Simulation summary

| formula | symmetry | method | result |
|---|---|---|---|
| TaSn4S6Se4 | P3m1 | r2SCAN+rVV10 | unit cell volume 353.9 Å³; number of atoms in the cell 15 |
| ScCoFeGe2 | I-4m2 | r2SCAN+rVV10 | volume of the conventional unit cell 145.4 Å³; number of atoms in the cell 10; volume per atom 14.54 Å³ |